First-principles data

r2SCAN run on Ga5 In2 (C2/m) finished: mean atomic volume = 21.1 Å³/atom